Simulation summary

Compound & Space group & Method & Result \\
\hline
MnMo16W15 & F-43m & DFT (r2SCAN) & volume of the unit cell 2010 Å³; number of formula units Z 4 \\
orthorhombic calcium zirconium oxide & Pnma & WC & unit-cell volume (20 atoms) 255.3 Å³; volume per atom 12.77 Å³ \\
Pt2HfGe2 & I4/mmm & DFT (r2SCAN) & volume of the unit cell (10 atoms) 172.8 Å³ \\
La5Si2Te2 & Cmce & r2SCAN+rVV10 & cell volume 1076 Å³; number of atoms in the cell 36; volume per atom 29.89 Å³ \\
GaInTe & Imma & DFT (r2SCAN) & conventional cell volume (Z = 4) 345.0 Å³ \\
AlPt3Ca2 & R-3m & DFT (r2SCAN) & unit cell volume (hexagonal axes, 18 atoms) 332.5 Å³ \\
Ga2ZnTi & P4/mmm & DFT (PBE) & cell volume 61.31 Å³; number of formula units Z 1 \\
Ba2CoZnN2 & Pmmm & hybrid DFT (HSE06) & unit cell volume 121.2 Å³; number of formula units Z 1; volume per atom 20.20 Å³ \\